{"compound": "Ni2MoSi3", "space_group": "Pmc21", "method": "r2SCAN", "real relative permittivity (n² − k²) at 633 nm": 10, "optical dielectric constant (imaginary part, 633 nm)": 17}
{"compound": "Ga2RhGe", "space_group": "Cmcm", "method": "r2SCAN", "ρλ along the worst axis [×10⁻¹⁶ Ω m²]": 41.6}
{"compound": "V5As4", "space_group": "I4/m", "system": "(100) slab, As-terminated, with V beneath", "method": "r2SCAN", "surface formation energy [J m⁻²]": 1.22}
{"compound": "Li2ZnI4", "space_group": "Cmmm", "method": "PET-OMAD-S+D3(BJ) (machine-learned potential)", "softest optical mode frequency at q = 0 (negative if unstable) [1/cm]": 49.26}
{"compound": "C20H10F8O4", "space_group": "P-1", "method": "r²SCAN+rVV10", "per-atom electron population of the occupied F(2p) states": 5.2, "VBM-referenced center of mass of the occupied F 2p partial DOS [eV]": -6.06}
{"compound": "cubic CaF2(111)/rhombohedral YOF(01-12) heterojunction, lattice match 2", "method": "r²SCAN+rVV10 with HSE06 band edges", "VBM of CaF2 relative to YOF [eV]": -2.42, "CBM of CaF2 relative to YOF [eV]": 0.415}
{"compound": "NiCoPt6Fe4", "space_group": "P4/mmm", "method": "HSE06", "magnetic moment per atom [μB/atom]": 1.53}
{"compound": "Mg2MnTiN4", "space_group": "P2/m", "method": "r²SCAN shifted to the HSE06 gap", "589 nm index of refraction with vibration direction nearly normal to (001)": 2.99, "refractive index at 589 nm for light polarized along b": 3.85, "index of refraction at 589 nm along a principal axis tilted 5° from a": 3.86}
{"compound": "NpCuPb2O8", "space_group": "C2/m", "method": "r2SCAN", "electron effective mass m* [m₀]": 0.87}
{"compound": "InGe3C3N", "space_group": "Pm", "method": "r2SCAN", "computed band-gap energy [eV]": 2.13}
{"compound": "cubic indium sesquioxide", "system": "titanium at the indium position complexed with hafnium at the indium position (TiIn–HfIn)", "method": "r2SCAN", "minimum energy found with respect to the nearest pair for charge +2 and defect–defect distance 5.08 Å [eV]": 0.03, "minimum energy found with respect to the nearest pair for charge +2 and defect–defect distance 5.13 Å [eV]": 0.04}
{"compound": "YAl3O6", "space_group": "R-3", "method": "r²SCANh", "computed band-gap energy [eV]": 6.71}